Calculated properties

- TiTa3W9Ru2 (space group No. 107): r2SCAN meta-GGA volume of the conventional unit cell 478.5 Å³, number of atoms in the cell 30
- Sb3In2 (space group No. 164): GGA-PBE unit cell volume (Z = 1) 153.9 Å³, volume per atom 30.78 Å³
- theta-Ni2Si: PET-OMat-S (machine-learned potential) conventional cell volume 65.68 Å³, number of atoms in the cell 6
- Mn4FeGa (space group Amm2): r2SCAN meta-GGA cell volume V 161.2 Å³, number of atoms in the cell 12
- Mg2TiSiO6 (space group No. 146): DFT-LDA cell volume V (hexagonal axes) 279.4 Å³, number of formula units Z 3
- Cs4OCl2 (space group No. 139): r²SCAN+rVV10 unit cell volume 549.9 Å³, number of formula units Z 2, volume per atom 39.28 Å³
- PtCo3Ni (space group R3m): HSEsol (remark: doubtful: the cell isn't fully relaxed) cell volume (hexagonal axes) 184.7 Å³, number of formula units Z 3
- SrZrGe2O7 (space group C2): vdW-DF3-opt2 conventional cell volume (Z = 2) 308.3 Å³, volume per atom 14.02 Å³
- CsRbZn2As2 (space group No. 164): PET-OMat-S (machine-learned potential) cell volume V 184.9 Å³, number of atoms in the cell 6
- Y12Nb3MoO27N (space group No. 1): HSE06 hybrid DFT cell volume V (Z = 1) 583.0 Å³
- NdMn2Ge2 (space group No. 139): r2SCAN meta-GGA cell volume V (10 atoms) 190.4 Å³
- Zr4CSb4 (space group No. 139): GGA-PBEsol conventional cell volume 537.8 Å³, number of atoms in the cell 18
- Ba2ScTaO6 (space group No. 123): r²SCAN+D3(BJ)-ATM unit cell volume 139.2 Å³, number of atoms in the cell 10, volume per atom 13.92 Å³
- Sr2RhH5 (space group No. 107): HSE06 hybrid DFT unit cell volume 220.3 Å³, number of atoms in the cell 16
- RbLiCd3O4 (space group No. 8): MACE-MPA-0 (machine-learned potential) unit cell volume 295.6 Å³, number of atoms in the cell 18
- Cu2Nb2O7 (space group C2/m): MACE-MPA-0 (machine-learned potential) volume of the conventional unit cell (Z = 2) 307.3 Å³